Computed values

SrAt2 in P-3m1 by r2SCAN+rVV10 → DOS effective mass md* of the conduction band 0.22 m₀, effective density of states at the conduction band edge at 300 K 2.6e+18 per cm³, energy distance from the lowest conduction band to the next 1.31 eV, hole eff. mass 0.73 m₀, valence-band density-of-states effective mass 0.83 m₀, effective valence band density of states (300 K) 1.9e+19 per cm³